DFT results

r2SCAN run on TeO3 in R-3c finished: cell volume V (hexagonal axes, Z = 6) = 275.6 Å³
HSE06 run on Na₇Pr₁₆CuGeRu₇O₄₈ in P1̄, No. 2 finished: cell volume V (80 atoms) = 1033 Å³
PBEsol run on Cr₂CN in P6̄m2, No. 187 finished: cell volume V = 31.85 Å³, number of formula units Z = 1, volume per atom = 7.963 Å³
PET-OMat-S (machine-learned potential) run on Lu₄PdPtN₄ in Cmmm, No. 65 finished: cell volume V = 282.6 Å³, number of formula units Z = 2
r2SCAN run on CaNi₂Sn₂ in P4/nmm, No. 129 finished: cell volume V (Z = 2) = 196.9 Å³, volume per atom = 19.69 Å³
r2SCAN+U run on Ca₂FeO₃ in C2/m, No. 12 finished: cell volume V (Z = 2) = 149.3 Å³, volume per atom = 12.44 Å³
SevenNet-l3i5 (machine-learned potential) run on Ca₂Zn₂OSe₂F₂ in I4/mmm, No. 139 finished: cell volume V = 301.6 Å³, number of atoms in the cell = 18
WC run on InGaPAs in P3m1, No. 156 finished: cell volume V = 96.69 Å³, number of formula units Z = 1
WC run on LaCdIn₂Al₄ in P4/mmm, No. 123 finished: cell volume V = 184.6 Å³, number of formula units Z = 1, volume per atom = 23.08 Å³
r2SCAN run on Ti6AlC4 in Cmcm finished: cell volume V (Z = 4) = 531.5 Å³
r2SCAN run on Zr₂Zn₂Sn in P6̄2m, No. 189 finished: cell volume V (75 atoms) = 1420 Å³
r2SCAN run on B₆PAs₃Sb₂ in P3m1, No. 156 finished: cell volume V (Z = 1) = 177.3 Å³, volume per atom = 14.77 Å³
PBEsol run on Zn₄S₃O in P3m1, No. 156 finished: cell volume V (8 atoms) = 138.0 Å³
optPBE-vdW run on ScTiSi in P4/nmm, No. 129 finished: cell volume V (Z = 2) = 109.5 Å³
r2SCAN+rVV10 run on Al2SnTe4 in I4 finished: cell volume V = 448.7 Å³, number of atoms in the cell = 14
mBEEF run on Na₄Ag₂BrCl₅ in Cmmm, No. 65 finished: cell volume V (24 atoms) = 546.6 Å³, volume per atom = 22.78 Å³